When Sb3TeI7 (P3m1, #156) is calculated with HSE06, the theoretical least direct gap is 2.27 eV. We ran WC on ordered Mg0.75Cd0.25 (P63/mmc, #194) (remark: doubtful: the k-mesh, or the interpolation on it, may be too coarse) and found that its density of states within about 0.4 eV of the Fermi level is 0.323 states/eV per atom. When TlCl (CsCl type, Pm-3m) is measured, the Poisson's ratio is 0.33 (300 K, Hill average from single-crystal constants, ultrasonic pulse). When rock-salt thallium(I) chloride (Fm-3m, #225) is calculated with r2SCAN, the Poisson's ratio (Hill average) is 0.363. When Ba2AsCl (R-3m, #166) is calculated with r2SCAN (remark: doubtful), the hole mass (harmonic mean over directions) is 1.515 m_e. When TcRhSi2 (Fm-3m, #225) is calculated with r2SCAN, the formation energy is -0.61 eV per atom. We ran PBE on Na4H3Cl (Pm-3m, #221) and found that its static dielectric constant is 48.3. When KCoO2 (R-3m, #166) is calculated with r2SCAN+rVV10, the highest vibration at Γ, without the longitudinal shift is 594 cm⁻¹, the frequency of the strongest Raman line is 489 cm⁻¹, the scattering efficiency of the strongest Raman line above 50 cm⁻¹ is 316.1 10⁻⁹ per cm and steradian, the scattering efficiency of all the Raman lines above 50 cm⁻¹, longitudinal ones aside is 353.9 10⁻⁹ per cm and steradian and the share of the strongest Raman line in the area of all above 50 cm⁻¹, longitudinal ones aside is 89 %. We ran PET-OMat-S (machine-learned potential) on WMoC (R3m, #160) and found that its lowest optical phonon at the zone centre (negative if imaginary) is 122.0 cm⁻¹.